Q: What does r2SCAN+U with independent particles and r2SCAN+U's gap, where absorption reaches 1 per μm give for monoclinic Fe<sub>6</sub>O<sub>7</sub> in P2<sub>1</sub>/c (gap: own, wavelength: 589, thickness: 30) (remark: 0.36 eV above the gap)?
A: The optical absorption edge taken at α = 1 μm⁻¹ is 1.40 eV.

Q: What does an independent-particle absorption spectrum (r2SCAN, shifted to HSE06's gap) give for tetragonal Sr<sub>3</sub>TiO<sub>5</sub> in I4/mcm (remark: 0.31 eV above the gap)?
A: The optical absorption edge taken at α = 1 μm⁻¹ is 4.91 eV.

Task: estimate the r2SCAN with independent particles and HSE06's gap, where absorption reaches 1 per μm result for NaCl-type CsH.
Answer: optical absorption edge taken at α = 1 μm⁻¹ 3.27 eV

Q: What does r2SCAN with independent particles and HSE06's gap, where absorption reaches 1 per μm give for monoclinic Mg<sub>2</sub>AsI<sub>6</sub>Br in C2/m?
A: The optical absorption edge taken at α = 1 μm⁻¹ is 3.23 eV.